| Formula | Symmetry | Case | Functional | Calculated band gap [eV] |
|---|---|---|---|---|
| Al2B4As5P | Cm | - | HSE06 | 0.70 |
| tetragonal SnZnCs2Te4 | I-42m, No. 121 | - | HSE06 | 1.54 |
| rhombohedral ScPa | R-3m, No. 166 | - | r2SCAN+rVV10 | 0.00 |
| monoclinic GaAl2Te3 | C2/m, No. 12 | - | PBEsol | 0.00 |
| monoclinic CdAg2GeS3Te | Pc, No. 7 | - | vdW-DF2 | 0.40 |
| Sc0.208In1.792O3 | Ia-3, No. 206 | random-alloy phase | HSE06 | 3.05 |
| HgSc4As4Se | R3m | +3% uniaxial strain along [11-20], other dimensions held | PBEsol | 1.27 |
| rhombohedral Ti6CN5 | R32, No. 155 | - | r2SCAN+rVV10 | 0.00 |